We ran r2SCAN+rVV10 on Hg6I5Cl in P3m1 and found that its unit cell volume is 425.2 Å³ and its number of formula units Z is 1.
We ran r2SCAN on CaSr2Te3 in #164 and found that its volume of the unit cell (Z = 1) is 216.1 Å³.
We ran PET-OMat-S (machine-learned potential) on Sc3Sn in #221 and found that its unit-cell volume (4 atoms) is 91.96 Å³.
We ran GFN1-xTB (tight binding) on B3InP4 in #156 and found that its unit-cell volume is 122.3 Å³ and its number of atoms in the cell is 8.